SnSiO4 (#65) by WC => unit cell volume 121.9 Å³, number of formula units Z 2, volume per atom 10.16 Å³
TaNbO2I6 (Cm) by vdW-DF3-opt2 => unit cell volume (20 atoms) 616.6 Å³, volume per atom 30.83 Å³
MnIr4 (#87) by HSE06 (remark: not the ground state) => unit cell volume (Z = 2) 140.8 Å³, volume per atom 14.08 Å³
LaPtSn2Si (#107) by PBEsol => unit cell volume (10 atoms) 224.3 Å³
K6Yb3P5S20 (C2/c) by PBE => unit cell volume (272 atoms) 8106 Å³
W3Pt2Si4 (#12) by MACE-MPA-0 (machine-learned potential) => unit cell volume 259.2 Å³, number of formula units Z 2
ScOI (C2/m) by PET-OMat-S+D3(BJ) (machine-learned potential) => unit cell volume 529.0 Å³, number of atoms in the cell 24
SrFeSbO5 (#15) by r²SCAN+U => unit cell volume 439.4 Å³, number of atoms in the cell 32, volume per atom 13.73 Å³
InScO3 (#161) by PBE => unit cell volume (hexagonal axes, Z = 6) 377.2 Å³
Sr3Ag2Sn4 (#12) by r²SCAN => unit cell volume (18 atoms) 525.1 Å³
CuVO3 (#63) by r²SCAN => unit cell volume (Z = 4) 273.4 Å³
NaNd4N2I7 (#33) by r²SCAN+rVV10 => unit cell volume 1822 Å³, number of atoms in the cell 56, volume per atom 32.54 Å³
Li2SbNbO6 (Amm2) by AM05 => unit cell volume (20 atoms) 293.3 Å³
HgScAu2Si2 (#38) by r²SCAN => unit cell volume 221.8 Å³, number of atoms in the cell 12
HPbOI (C2/m) by r²SCAN+rVV10 => unit cell volume (Z = 4) 343.1 Å³
CdHgSeTe (#160) by LDA => unit cell volume (hexagonal axes) 361.7 Å³, number of atoms in the cell 12, volume per atom 30.14 Å³
Ni8PdAuSn2 (#2) by PET-OMat-S (machine-learned potential) => unit cell volume 158.5 Å³, number of atoms in the cell 12
TaRh (#62) by PET-MAD-S 1.6 (machine-learned potential) => unit cell volume 253.5 Å³, number of atoms in the cell 16
VCr2 (#139) by SCAN+rVV10 => unit cell volume (Z = 2) 69.91 Å³
Cu2WO4 (#42) by r²SCAN => unit cell volume (Z = 4) 369.6 Å³
HfNiGa (#189) by r²SCAN => unit cell volume (Z = 3) 135.8 Å³, volume per atom 15.09 Å³
Ag2AlInTe4 (#82) by PBE => unit cell volume (16 atoms) 527.9 Å³
MgCr2F12 (P-1) by r²SCAN+U+rVV10 => unit cell volume (15 atoms) 176.4 Å³
RbLi2As (#166) by vdW-DF2 => unit cell volume (hexagonal axes) 321.3 Å³, number of formula units Z 3
post-perovskite MgGeO3 (#63) by r²SCAN+D3(BJ) => unit cell volume 179.9 Å³, number of atoms in the cell 20
Ruddlesden–Popper Li2SrNb2O7 (#139) by r²SCAN => unit cell volume 281.5 Å³, number of formula units Z 2
Sn5PbO8 (#10) by SevenNet-0 (machine-learned potential) (remark: doubtful: it relaxed to a cell whose proportions differ from the given one's by over 8%) => unit cell volume (Z = 1) 235.9 Å³
Zr4GaSnC2 (#187) by HSE06 => unit cell volume 139.0 Å³, number of atoms in the cell 8
HfV2C2 (#166) by vdW-DF-cx => unit cell volume (hexagonal axes, 15 atoms) 171.9 Å³
Ti4AuIn3 (#123) by HSE06 => unit cell volume (8 atoms) 146.5 Å³
emplectite CuBiS2 by PBEsol => unit cell volume (Z = 4) 339.1 Å³
Cs2PdI2Cl2 (Cmmm) by r²SCAN+rVV10 => unit cell volume 554.5 Å³, number of atoms in the cell 14, volume per atom 39.61 Å³